| Crystal | Space group | Functional | Result |
|---|---|---|---|
| Hf₂InB | P6₃/mmc | r²SCAN | volume of the unit cell 151.8 Å³; number of atoms in the cell 8 |
| Ga₆P₃As₂Sb | Pmm2 | r²SCAN+D3(BJ) | unit cell volume (12 atoms) 264.7 Å³ |
| ScRhCuAu | Pmmm | r²SCAN+SOC | unit-cell volume (Z = 1) 60.70 Å³ |
| Pt | Fm3̄m | GFN1-xTB (tight binding) | unit cell volume (4 atoms) 69.14 Å³ |
| LaYCu₂Si₂ | P3̄m1 | SevenNet-0 (machine-learned potential) | cell volume 120.1 Å³; number of formula units Z 1 |
| Ga₂Al₂PSbAs₂ | Fmm2 | PET-OMat-S (machine-learned potential) | unit cell volume 779.3 Å³; number of formula units Z 4 |
| η-Cu₂In | - | GGA-PBEsol | cell volume V 89.05 Å³; number of formula units Z 2 |
| Ba2CaWO6 | Fm-3m | MACE-MPA-0 (machine-learned potential) | unit cell volume 619.0 Å³; number of atoms in the cell 40 |
| Zr2InC MAX phase | P63/mmc | rev-vdW-DF2 | volume of the unit cell (8 atoms) 145.8 Å³; volume per atom 18.23 Å³ |
| ordered Mg₀.₅Cd₀.₅S | Pmc2₁ | r²SCAN | unit cell volume (8 atoms) 191.7 Å³; volume per atom 23.97 Å³ |
| Eu₃Sb₄S₉ | Pnma | HSEsol | cell volume 1520 Å³; number of formula units Z 4 |
| Fe₃ZnSb₈ | P2/m | r²SCAN | unit cell volume (12 atoms) 263.4 Å³ |
| SbP₃ | R3 | PET-OMAD-S (machine-learned potential) | unit cell volume (hexagonal axes) 255.4 Å³; number of atoms in the cell 12; volume per atom 21.28 Å³ |
| MnSc₂S₄ | Fd3̄m | r²SCAN | unit cell volume 1194 Å³; number of atoms in the cell 56 |
| KInS₂ | C2/c | HSEsol | unit-cell volume (64 atoms) 1768 Å³ |
| ordered LiTa₀.₅Nb₀.₅O₃ | C2 | GGA-PBE | cell volume V (20 atoms) 250.3 Å³; volume per atom 12.51 Å³ |
| Mg₈Pd₂Sn₃ | Cmmm | PET-OMat-S (machine-learned potential) | unit-cell volume 590.7 Å³; number of formula units Z 2 |
| Cs₂Al₂S₃Br₂ | P4̄3m | GGA-PBE | cell volume V 733.0 Å³; number of formula units Z 2 |
| PbSi7 | Pm | PET-OMAD-S (machine-learned potential) | cell volume V (8 atoms) 175.7 Å³ |
| ThScSb | I4/mmm | r²SCAN+rVV10 | volume of the unit cell (Z = 4) 326.0 Å³ |
| SrO | P42/mnm | MACE-MPA-0 (machine-learned potential) | volume of the unit cell 190.6 Å³; number of formula units Z 4 |
| AsOF | P21 | rev-vdW-DF2 | unit cell volume 98.84 Å³; number of formula units Z 2 |
| WC-type MoN | P-6m2 | AM05 | volume of the unit cell (Z = 1) 19.70 Å³ |
| Sr2MgZnN | P4/mmm | r²SCAN | unit-cell volume (5 atoms) 120.2 Å³ |
| In₂Al₂Ga₂Te₅Se | Cm | r²SCAN+D3(BJ) | unit cell volume 760.5 Å³; number of atoms in the cell 24 |
| Hf₅Fe₄Au | P4/mmm | r²SCAN | volume of the conventional unit cell 160.5 Å³; number of formula units Z 1 |
| GaBN₂ | P6̄2m | r²SCAN+rVV10 | cell volume 134.8 Å³; number of atoms in the cell 12; volume per atom 11.23 Å³ |
| Bi2Sb4Te5Se | P3m1 | DFT-LDA | cell volume V 370.9 Å³; number of formula units Z 1 |
| ScNi4Au | F-43m | SevenNet-0 (machine-learned potential) | volume of the conventional unit cell 317.7 Å³; number of atoms in the cell 24; volume per atom 13.24 Å³ |
| Rb4Cu4S5 | Cmmm | r²SCAN | cell volume V 641.4 Å³; number of formula units Z 2; volume per atom 24.67 Å³ |
| Ni₆InSn | P6̄m2 | MACE-MPA-0 (machine-learned potential) | volume of the conventional unit cell 103.7 Å³; number of formula units Z 1 |
| ordered Sc₂SiTe₀.₂₅Se₀.₇₅ | R3̄m | PET-OMat-S (machine-learned potential) | unit cell volume (hexagonal axes, 48 atoms) 1023 Å³ |